DFT results

rhombohedral TbOF was studied in PET-OMat-S (machine-learned potential), where its unit cell volume (hexagonal axes) equals 245.1 Å³ and its number of atoms in the cell equals 18. Within HSE06, TaNbCo6Al4 (I4/mmm) is found to have a unit cell volume of 287.1 Å³, a number of formula units Z of 2 and a volume per atom of 11.96 Å³. Within PBEsol, KH2PO3Se (Cm) is found to have a unit cell volume (Z = 2) of 235.9 Å³. rock-salt SnTe (Fm-3m) was studied in TM, where its unit cell volume equals 247.8 Å³ and its number of formula units Z equals 4.